Computed values

crystal, space group, case, method, remark, ΔE relative to the C2 configuration [meV atom⁻¹]
Cu2CdGeSe2Te2, P1, P1 order with 50% unlike pairs, OFR2, doubtful: it includes the strain energy of another functional's geometry, 62.64